Simulation summary

triclinic Sr₈Ta₁₅PO₄₈ (P1) / r2SCANh / volume per atom: 12.9 A^3/atom